* TaNb$_{2}$Pd (No. 65): DFT (r2SCAN) volume of the conventional unit cell 136.8 Å³, number of formula units Z 2, volume per atom 17.10 Å³
* CdCl2 (Pnnm): r²SCAN+rVV10 volume of the conventional unit cell 146.0 Å³, number of formula units Z 2
* PdPt (Cmmm): PET-OMat-S (machine-learned potential) volume of the conventional unit cell 186.7 Å³, number of formula units Z 6
* barium nitride hydride (Ba$_{2}$NH) (No. 164): DFT (PBEsol) volume of the conventional unit cell 87.35 Å³, number of atoms in the cell 4
* ScPtPdIn (F-43m): r²SCAN+SOC volume of the conventional unit cell (16 atoms) 278.6 Å³
* LaSc$_{2}$In$_{3}$ (No. 123): DFT (r2SCAN) volume of the conventional unit cell 150.1 Å³, number of atoms in the cell 6
* Ti$_{5}$Cu (No. 65): EAM (force field) volume of the conventional unit cell (12 atoms) 202.5 Å³, volume per atom 16.87 Å³
* alpha-quartz silica (No. 152): PET-OMat-S (machine-learned potential) volume of the conventional unit cell (Z = 3) 119.8 Å³, volume per atom 13.31 Å³